Computed values

r2SCAN+rVV10 run on monoclinic TlPuCl5 (space group C2/c, monoclinic) finished: magnetisation μ0M = 0.23 T
DFT-r2SCAN run on rhombohedral Ag7InF12 (space group R-3, rhombohedral) finished: magnetisation μ0M = 0.077 T, DOS spin polarization at EF = -99 %